DFT-r2SCAN run on Ta3Mn4Al in P4/mmm finished: interband ε2 (3 eV) = 21, interband ε2 (5 eV) = 13
DFT-r2SCAN run on SrAg6Zn6 in Immm finished: interband ε2 (0.5 eV) = 88, interband ε2 (0.75 eV) = 65, interband ε2 (1 eV) = 52, interband ε2 (1.25 eV) = 38, interband ε2 (1.5 eV) = 23, interband ε2 (2 eV) = 12
DFT-r2SCAN run on CaNiIn4 in Cmcm finished: interband ε2 (0.5 eV) = 79, interband ε2 (0.75 eV) = 46, interband ε2 (1 eV) = 37, interband ε2 (1.25 eV) = 35, interband ε2 (1.5 eV) = 35, interband ε2 (2 eV) = 22
r2SCAN+rVV10 run on La3CBi in Pm-3m finished: interband ε2 (0.5 eV) = 4.5, interband ε2 (0.75 eV) = 35, interband ε2 (1 eV) = 27, interband ε2 (1.25 eV) = 13, interband ε2 (1.5 eV) = 7.7, interband ε2 (2 eV) = 5.6
DFT-r2SCAN run on Ti2CuSi4 in Cmcm finished: interband ε2 (3 eV) = 17, interband ε2 (5 eV) = 15
DFT-r2SCAN run on La2Au4Zn3Sn in P-4m2 finished: interband ε2 (0.5 eV) = 108, interband ε2 (0.75 eV) = 62, interband ε2 (1 eV) = 37, interband ε2 (1.25 eV) = 26, interband ε2 (1.5 eV) = 20, interband ε2 (2 eV) = 16
DFT-r2SCAN run on TaFeRuIr in Pmmm finished: interband ε2 (0.5 eV) = 61, interband ε2 (0.75 eV) = 55, interband ε2 (1 eV) = 42, interband ε2 (1.25 eV) = 34, interband ε2 (1.5 eV) = 26, interband ε2 (2 eV) = 25
DFT-r2SCAN run on Fe3Co4Zn in P4/mmm finished: interband ε2 (0.5 eV) = 20, interband ε2 (0.75 eV) = 9.2, interband ε2 (1 eV) = 15, interband ε2 (1.25 eV) = 26, interband ε2 (1.5 eV) = 30, interband ε2 (2 eV) = 24
DFT-r2SCAN run on Sc6Ni5Ge in Cmmm finished: interband ε2 (3 eV) = 13, interband ε2 (5 eV) = 10
DFT-r2SCAN run on Pd7InP2Te2 in I4/mmm finished: interband ε2 (3 eV) = 8.4, interband ε2 (5 eV) = 4.6
r2SCAN+rVV10 run on CaPd2Bi3 in Pmc2_1 finished: interband ε2 (3 eV) = 13, interband ε2 (5 eV) = 7.3
DFT-r2SCAN run on YRhAs in Pnma finished: interband ε2 (0.5 eV) = 33, interband ε2 (0.75 eV) = 17, interband ε2 (1 eV) = 14, interband ε2 (1.25 eV) = 13, interband ε2 (1.5 eV) = 18, interband ε2 (2 eV) = 14